DFT results

Within PBEsol, at the excited state's structure, N-melilite (Y$_2$Si$_3$O$_3$N$_4$) is found to have a depth of Ce³⁺'s 5d level below the conduction band of 0.44 eV.